{"formula": "LaAgGa2Al4", "sg": "P4/mmm", "xc": "r2SCAN", "energy above hull (E_hull) [meV per atom]": 0.0, "cohesion energy [eV atom⁻¹]": 3.73, "D(E_F) [per eV per atom]": 0.25, "bare electronic specific heat coefficient γ [mJ/(mol K²)]": 4.80, "crystal density [g/cm^3]": 5.23}
{"formula": "Zr3SbSe8", "sg": "R-3m", "xc": "r2SCAN+rVV10", "energy above hull (E_hull) [meV per atom]": 51, "cohesion energy [eV atom⁻¹]": 4.73, "D(E_F) [per eV per atom]": 0.19, "bare electronic specific heat coefficient γ [mJ/(mol K²)]": 5.3, "crystal density [g/cm^3]": 5.33, "formation energy per atom including spin-orbit coupling [eV atom⁻¹]": -1.196}
{"formula": "Sr2Ni3Sn5", "sg": "Ibam", "xc": "r2SCAN", "energy above hull (E_hull) [meV per atom]": 37, "cohesion energy [eV atom⁻¹]": 3.81, "D(E_F) [per eV per atom]": 0.42, "bare electronic specific heat coefficient γ [mJ/(mol K²)]": 10.0, "crystal density [g/cm^3]": 7.06, "formation energy per atom including spin-orbit coupling [eV atom⁻¹]": -0.422}
{"formula": "Ti4GaP", "sg": "P4/mcc", "xc": "r2SCAN", "energy above hull (E_hull) [meV per atom]": 86, "cohesion energy [eV atom⁻¹]": 4.89, "D(E_F) [per eV per atom]": 0.47, "bare electronic specific heat coefficient γ [mJ/(mol K²)]": 6.66, "crystal density [g/cm^3]": 5.24}
{"formula": "V3FeAs4", "sg": "Pm", "xc": "r2SCAN", "energy above hull (E_hull) [meV per atom]": 38, "cohesion energy [eV atom⁻¹]": 4.25, "D(E_F) [per eV per atom]": 0.34, "bare electronic specific heat coefficient γ [mJ/(mol K²)]": 6.32, "crystal density [g/cm^3]": 6.61}
{"formula": "Ba3Pd2Cu2", "sg": "C2/m", "xc": "r2SCAN", "energy above hull (E_hull) [meV per atom]": 45, "cohesion energy [eV atom⁻¹]": 3.47, "D(E_F) [per eV per atom]": 0.33, "bare electronic specific heat coefficient γ [mJ/(mol K²)]": 5.39, "crystal density [g/cm^3]": 6.29}
{"formula": "Sc4Zr2Sn3N3", "sg": "C2/c", "xc": "r2SCAN", "energy above hull (E_hull) [meV per atom]": 59, "cohesion energy [eV atom⁻¹]": 5.66, "D(E_F) [per eV per atom]": 0.32, "bare electronic specific heat coefficient γ [mJ/(mol K²)]": 9.2, "crystal density [g/cm^3]": 6.16, "formation energy per atom including spin-orbit coupling [eV atom⁻¹]": -1.353}
{"formula": "Nb2WFe", "sg": "P4/mmm", "xc": "r2SCAN", "energy above hull (E_hull) [meV per atom]": 77, "cohesion energy [eV atom⁻¹]": 6.34, "D(E_F) [per eV per atom]": 0.71, "bare electronic specific heat coefficient γ [mJ/(mol K²)]": 6.72, "crystal density [g/cm^3]": 11.11, "formation energy per atom including spin-orbit coupling [eV atom⁻¹]": 0.040}
{"formula": "Li6PaO6", "sg": "R-3m", "xc": "r2SCAN", "energy above hull (E_hull) [meV per atom]": 17, "cohesion energy [eV atom⁻¹]": 4.99, "D(E_F) [per eV per atom]": 0.20, "bare electronic specific heat coefficient γ [mJ/(mol K²)]": 6.1, "crystal density [g/cm^3]": 4.02, "formation energy per atom including spin-orbit coupling [eV atom⁻¹]": -2.486}
{"formula": "Ti5SnSb2", "sg": "I4/mcm", "xc": "r2SCAN", "energy above hull (E_hull) [meV per atom]": 0.0, "cohesion energy [eV atom⁻¹]": 4.49, "D(E_F) [per eV per atom]": 0.88, "bare electronic specific heat coefficient γ [mJ/(mol K²)]": 16.56, "crystal density [g/cm^3]": 6.69, "formation energy per atom including spin-orbit coupling [eV atom⁻¹]": -0.514}
{"formula": "MgPd7As2Te2", "sg": "I4/mmm", "xc": "r2SCAN", "energy above hull (E_hull) [meV per atom]": 74, "cohesion energy [eV atom⁻¹]": 3.81, "D(E_F) [per eV per atom]": 0.41, "bare electronic specific heat coefficient γ [mJ/(mol K²)]": 11.6, "crystal density [g/cm^3]": 8.53, "formation energy per atom including spin-orbit coupling [eV atom⁻¹]": -0.415}
{"formula": "Y6Cu2Au", "sg": "Immm", "xc": "r2SCAN", "energy above hull (E_hull) [meV per atom]": 45, "cohesion energy [eV atom⁻¹]": 4.29, "D(E_F) [per eV per atom]": 0.81, "bare electronic specific heat coefficient γ [mJ/(mol K²)]": 17.28, "crystal density [g/cm^3]": 6.23, "formation energy per atom including spin-orbit coupling [eV atom⁻¹]": -0.309}